Computed values

Crystal; Space group; Case; Theory; Remark; Result
CaGe(PO4)2; C2/c; -; r2SCAN; -; "hydrostatic pressure coefficient of the energy gap 59.0 meV/GPa; calculated band gap volume deformation potential -4.85 eV; inverse volume compressibility 82.2 GPa"
tungsten sulfoselenide; P-6m2; p-type conduction; r²SCAN with spin–orbit coupling; The undoped crystal's own electrons and holes change the coefficient by 10 μV/K or more up to 10¹⁸ per cm³ at 600 K and up to 10¹⁹ at 900 K, and the second set's often at heavier doping and lower temperature too. Those values hang on the gap, and on giving electrons and holes the same relaxation time. r2SCAN usually makes a gap too narrow. HSE06 gives these bands a gap of 0.98 eV; "900 K Seebeck coefficient when doped to 1e+18 carriers per cubic centimeter 47 uV/K; 900 K Seebeck coefficient when doped to 1e+19 carriers per cubic centimeter 394 uV/K; 900 K Seebeck coefficient when doped to 1e+20 carriers per cubic centimeter 238 uV/K; 900 K Seebeck coefficient when doped to 1e+21 carriers per cubic centimeter 87 uV/K"
HgSnSCl2; Cmcm; (110)-oriented surface; r2SCAN; -; surface energy σ 0.19 J m-2
BaInGe2Se6; C2/c; -; r²SCAN+rVV10; -; "Ge–Se nearest-neighbor distance 2.37 Å; In–Se nearest-neighbor distance 2.72 Å; Ba–Se nearest-neighbor distance 3.32 Å"
NiCl2(0001)/WSe2(0001) interface; -; -; r²SCAN+rVV10 with HSE06 band edges; -; "VBO (NiCl2 − WSe2) -2.92 eV; CBO (NiCl2 − WSe2) -0.101 eV"
Al2PAs; I-42d; (110) surface, 9.8 Å film; r2SCAN; -; calculated bandgap energy 1.27 eV
MgPuBr4; P2/m; -; r²SCAN+rVV10 shifted to the HSE06 gap; -; "zero-frequency electronic refractive index 2.31; optical permittivity ε_opt 5.36; index of refraction n for 589 nm light 1.57; optical birefringence (λ → ∞) 0.910; refractive-index anisotropy at 589 nm 1.066; direct absorption edge (α = 1 μm⁻¹) 0.92 eV"
Pd2Si on AlN(000-1); -; -; r2SCAN; -; interfacial energy per unit area (γ_int) 2.19 J m-2
ScMg4Pd5; P4/mmm; -; r2SCAN; -; "average volume of scandium atoms by Bader partitioning 10.3 Å³; average volume of magnesium atoms by Bader partitioning 5.6 Å³; average volume of palladium atoms by Bader partitioning 25.8 Å³"
In3AlP3As; Pmm2; -; r2SCAN; -; "theoretical density 4.491 g cm⁻³; average nearest-neighbor distance 2.504 Å; unit-cell edge length a 4.121 Å; lattice constant b 4.135 Å; c 11.70 Å; ⟨d⟩ from the In site to its 4 NNs 2.561 Å"
CaAu2GeS4; I222; -; r²SCAN+rVV10; -; "average volume of calcium atoms by Bader partitioning 14.9 Å³; average volume of gold atoms by Bader partitioning 25.8 Å³; average volume of germanium atoms by Bader partitioning 12.7 Å³; average volume of sulfur atoms by Bader partitioning 26.2 Å³"
CsPbF5; Imma; -; r2SCAN; -; "Pb–F nearest-neighbor distance 2.03 Å; Cs–F nearest-neighbor distance 3.01 Å"
Fe2NiInN; P4/mmm; -; r2SCAN; -; "Fe–N nearest-neighbor distance 1.94 Å; Ni–N nearest-neighbor distance 1.95 Å; Ni–In nearest-neighbor distance 2.75 Å"
MgGaAlTe2Se2; C2; -; r²SCAN+rVV10 and r²SCAN; -; "position of the strongest Raman peak 106 cm^-1; percentage of the total Raman spectral area in the strongest line 36; differential Raman cross section per unit volume of the strongest line 2200 ×10⁻⁹ per cm per sr; total Raman efficiency S_tot 6000 ×10⁻⁹ per cm per sr; average electronic contribution to the dielectric constant 6.30"
MgPt2Zn; I4/mmm; -; r2SCAN; -; "Fermi-level DOS including spin-orbit effects 0.23 per eV per atom; atomization energy per atom with SOC 4.11 eV per atom"
gold(I) fluoride; Pnma; -; r²SCAN+rVV10; -; Au–F nearest-neighbor distance 2.14 Å